DFT results

Tl4CaCdO8 [R3m] by DFT (r2SCAN) -> states at the Fermi level 0.051 per eV per atom
Ba2Cd3In [Cm] by DFT (r2SCAN) -> states at the Fermi level 0.62 per eV per atom
Rb2Ni3InF12 [R-3m] by r2SCAN+U -> states at the Fermi level 0.024 per eV per atom
Y2OS [P4/nmm] by DFT (r2SCAN) -> states at the Fermi level 0.14 per eV per atom